Computed values

At the r2SCAN+U shifted to the HSE06 gap level, triclinic CrFe2Mn3O24P6 [P1] shows a calculated onset above band gap of 0.99 eV, an onset of direct absorption at 10 per μm of 2.97 eV, a direct absorption at 589 nm of 0.65 per μm and an efficiency of an ideal solar cell 0.5 μm thick by direct absorption of 8.7 %.
At the r2SCAN+rVV10 shifted to the HSE06 gap level, trigonal GaLiP2Se6 [P-31c] shows a calculated onset above band gap of 0.49 eV, an onset of direct absorption at 10 per μm of 2.88 eV, a direct absorption at 589 nm of 0.30 per μm and an efficiency of an ideal solar cell 0.5 μm thick by direct absorption of 14.2 %.